First-principles data

| Compound | Space group | Case | Functional | Remark | Result | measured |
|---|---|---|---|---|---|---|
| BiSb2Te4 | R-3m | - | vdW-DF3-opt2 | - | theoretical density 6.98 g cm⁻³; energy above the convex hull of competing phases 55 meV/atom; N(E$_F$) 0.49 per eV per atom | - |
| BeCN$_2$ | No. 122 | - | r2SCAN | - | theoretical density 2.16 g cm⁻³; energy above the convex hull of competing phases 61 meV/atom; cohesive energy 5.78 eV per atom | - |
| Ag$_4$TiS$_4$ | No. 121 | - | r2SCAN | - | theoretical density 5.15 g cm⁻³ | - |
| SbTe$_2$Se$_6$ | No. 2 | - | r2SCAN+rVV10 | - | theoretical density 5.04 g cm⁻³; energy above the convex hull of competing phases 96 meV/atom; cohesive energy 2.66 eV per atom | - |
| Nb$_2$Ni$_3$P$_4$ | No. 164 | - | r2SCAN+rVV10 | - | theoretical density 6.31 g cm⁻³; energy above the convex hull of competing phases 60 meV/atom; cohesive energy 5.46 eV per atom; N(E$_F$) 0.58 per eV per atom | - |
| perovskite potassium tantalum oxide | - | (110) plane strained biaxially by +1.5% | r2SCAN | - | theoretical density 6.837 g cm⁻³; nearest-neighbor distance averaged over all atoms 2.167 Å; min. Ta–1NN distance 2.003 Å; largest Ta–ligand distance in the first coordination shell 2.028 Å; strain along the (110) plane normal -0.966 % | unstrained KTaO3 (perovskite type, Pm-3m): density = 7.013 g/cm³ (X-ray cell volume) |
| Sc$_3$AsS$_2$ | No. 164 | - | r2SCAN | - | theoretical density 4.07 g cm⁻³; energy above the convex hull of competing phases 14 meV/atom; N(E$_F$) 0.45 per eV per atom | - |
| amorphous HfAlZrNbO$_x$ (Hf:Al:Zr:Nb = 56:20:17:7) | - | - | r2SCAN+rVV10 | a learned potential made the glass | mass per unit volume 7.37 g cm⁻³ | - |